Computed values

According to r2SCAN meta-GGA, Ag2Au3 in I4/mmm has a shortest Ag–Ag distance of 2.89 Å and a shortest Au–Au distance of 2.89 Å.